{"formula": "AgSbF6", "sg": "R-3, rhombohedral", "xc": "r2SCAN+rVV10", "density [g/cm³]": 4.80, "energy above competing phases [meV/atom]": 13, "cohesive energy [eV/atom]": 3.65, "expt.": "AgSbF6 (KSbF6 type, cubic, Ia-3): density 4.75 g/cm³ (pycnometry)"}
{"formula": "Mn2RhTiO6", "sg": "P1, triclinic", "xc": "r2SCAN+U", "density [g/cm³]": 5.53}
{"formula": "kesterite-type Cu2ZnSiTe4", "xc": "r²SCAN", "density [g/cm³]": 5.71, "cohesive energy [eV/atom]": 3.11, "expt.": "Cu2ZnSiTe4 (tetragonal): density 5.795 g/cm³ (from X-ray cell)"}
{"formula": "TbOs2Si2", "sg": "I4/mmm, tetragonal", "xc": "r²SCAN", "density [g/cm³]": 11.85, "energy above competing phases [meV/atom]": -118, "states at Fermi level [per eV per atom]": 0.50}
{"formula": "Th3Cu4Sn2", "sg": "P-3m1, trigonal", "xc": "r²SCAN", "density [g/cm³]": 9.86, "cohesive energy [eV/atom]": 4.80, "states at Fermi level [per eV per atom]": 0.72}
{"formula": "Y3Cu3Sb4", "sg": "I-43d", "xc": "r²SCAN", "density [g/cm³]": 7.16, "energy above competing phases [meV/atom]": 8, "cohesive energy [eV/atom]": 4.25}
{"formula": "Ir3CuSn4", "sg": "I-42m, tetragonal", "xc": "r²SCAN", "density [g/cm³]": 9.09, "energy above competing phases [meV/atom]": 691, "cohesive energy [eV/atom]": 4.34, "states at Fermi level [per eV per atom]": 0.45}
{"formula": "Pd2HgTl", "sg": "Fm-3m, cubic", "xc": "GGA-PBEsol", "density [g/cm³]": 14.57, "states at Fermi level [per eV per atom]": 0.47}